crystal  symmetry  functional  hole mass (along c) [m_e]
RbRu(HF₂)F₄  #1  r²SCAN  16